Computed values

AgFe2Mo3O12 (P-1) by HSE06 => theoretical bandgap energy 1.19 eV
ZrSnSe$_{3}$Te (Pm) by r2SCAN+rVV10 => theoretical bandgap energy 0.00 eV
ordered SbTeSe$_{0.75}$S$_{0.25}$ (P1), uniaxial strain ∥ [010]: -3%, transverse dimensions constant by HSE06 => theoretical bandgap energy 0.00 eV
Rh3PtZn4 (R-3m) by r2SCAN => theoretical bandgap energy 0.00 eV
Cs2SbF8 (C2/m) by HSE06 => theoretical bandgap energy 4.38 eV
NaLiTa2O4 (P-3m1) by HSE06 => theoretical bandgap energy 2.56 eV
InSbS$_{4}$ (P2/m), two-dimensional crystal, number of layers: 1 by HSE06 => theoretical bandgap energy 1.35 eV
C$_{12}$H$_{8}$N$_{4}$S (C2/c) by HSE06 => theoretical bandgap energy 3.56 eV
CrPdBa$_{2}$O$_{6}$ (P$\bar{3}$m1) by r2SCAN => theoretical bandgap energy 0.18 eV
MgZr3Rh4 (R-3m), (11-20) surface, 9.1 Å film by HSE06 => theoretical bandgap energy 0.00 eV
SrMgF4 (Cmc21) by HSE06 => theoretical bandgap energy 9.12 eV
AlNiMg (Imma) by r2SCAN => theoretical bandgap energy 0.00 eV
TiRhPt6BeSi (I4mm) by r2SCAN => theoretical bandgap energy 0.00 eV
Ni2AuCu8, (001) film, about 11 Å thick (on the ordered crystal's own axes), with Li for the outermost Cu by PBEsol => theoretical bandgap energy 0.00 eV
SrAu11Ga (C2/m) by r2SCAN => theoretical bandgap energy 0.00 eV
pyrophanite (MnTiO3) (R-3), on the r2SCAN+U structure by G0W0 from r2SCAN+U => theoretical bandgap energy 3.52 eV
Zn$_{2}$LaGeN (Cmcm) by HSE06 => theoretical bandgap energy 0.00 eV
Pt$_{7}$Ni$_{5}$ (P$\bar{1}$) by HSE06 => theoretical bandgap energy 0.00 eV
Lu$_{4}$S$_{5}$O$_{3}$ (Cm) by LDA => theoretical bandgap energy 2.10 eV
Mn$_{2}$Ge (P6$_{3}$/mmc), (10$\bar{1}$0) face, slab thickness = 7.1 Å by r2SCAN => theoretical bandgap energy 0.00 eV
Li$_{2}$AlCO$_{7}$P (P2$_{1}$/m) by HSE06 => theoretical bandgap energy 7.74 eV
SnZnCu$_{2}$S$_{4}$ (I$\bar{4}$) by DD-r2SCANH with spin-orbit coupling => theoretical bandgap energy 1.18 eV
NiP (Pnma), constrained to the RuP lattice by optB88-vdW => theoretical bandgap energy 0.00 eV
Pb$_{4}$Au$_{3}$Ba$_{2}$As (P$\bar{4}$m2), constrained to the Ba$_{2}$Au$_{3}$Sn$_{4}$As lattice by r2SCAN => theoretical bandgap energy 0.00 eV